First-principles data

With LDA, we obtain for Zr4FeN2 (No. 63) (compare: mixture) a DFT-LDA bandgap E_g of 0.00 eV.